Simulation summary

| compound | symmetry | system | method | remark | result |
|---|---|---|---|---|---|
| Mn2IrSn | F-43m | - | r²SCAN | not the ground state | softest optical mode frequency at q = 0 (negative if unstable) 123.1 cm^-1 |
| In4SeS3 | Cm | - | HSE06+D3(BJ) | - | softest optical mode frequency at q = 0 (negative if unstable) 46.83 cm^-1 |
| RbLiTeO4 | I-4 | - | r²SCAN+D3(BJ)-ATM | - | softest optical mode frequency at q = 0 (negative if unstable) 88.37 cm^-1; ⟨ε_∞⟩ 2.528; directionally averaged long-wavelength refractive index 1.590; refractive index difference n_e − n_o 0.019 |
| Ga3Al4Sb7 | I-4m2 | - | r²SCAN | - | softest optical mode frequency at q = 0 (negative if unstable) 38.26 cm^-1; orientation-averaged phonon thermal conductivity at 300 K 33.21 W/(m K); 300 K lattice thermal conductivity (LTC) transverse to the c axis 37.91 W/(m K); orientation-averaged phonon thermal conductivity at 300 K for isotopically pure material 33.90 W/(m K) |
| NbInO2 | R-3m | - | MACE-MPA-0 (machine-learned potential) | - | softest optical mode frequency at q = 0 (negative if unstable) 53.58 cm^-1 |
| MgBeSn2P4 | I-4 | - | r²SCAN | - | softest optical mode frequency at q = 0 (negative if unstable) 95.89 cm^-1; ⟨ε_∞⟩ 9.198; directionally averaged long-wavelength refractive index 3.033 |
| VSi2I6 | C2/m | - | r²SCAN+rVV10 | - | softest optical mode frequency at q = 0 (negative if unstable) 29.94 cm^-1 |
| TiTaMnNi | F-43m | (001) in-plane biaxial strain of -0.5% | PBEsol | - | softest optical mode frequency at q = 0 (negative if unstable) 173.2 cm^-1 |
| BaTa2O6 | P-31m | (0001) in-plane biaxial strain of -0.8% | r²SCAN | - | softest optical mode frequency at q = 0 (negative if unstable) 28.97 cm^-1; orientation-averaged phonon thermal conductivity at 300 K 3.778 W/(m K); 300 K lattice thermal conductivity (LTC) transverse to the c axis 4.558 W/(m K); κ_L,c(300 K) 2.218 W/(m K); orientation-averaged phonon thermal conductivity at 300 K for isotopically pure material 3.782 W/(m K) |
| In5SnSb3Te | P1 | - | r²SCAN | - | softest optical mode frequency at q = 0 (negative if unstable) 47.37 cm^-1 |
| CaCdCu4 | F-43m | - | PET-MAD-S 1.6 (machine-learned potential) | - | softest optical mode frequency at q = 0 (negative if unstable) 101.2 cm^-1 |
| SnGe | I2_12_12_1 | - | r²SCAN | metallic, and in good metals electrons carry most of the heat; the lattice part leaves out scattering by electrons, so may be too high | softest optical mode frequency at q = 0 (negative if unstable) 54.43 cm^-1; orientation-averaged phonon thermal conductivity at 300 K 16.23 W/(m K); orientation-averaged phonon thermal conductivity at 300 K for isotopically pure material 17.10 W/(m K) |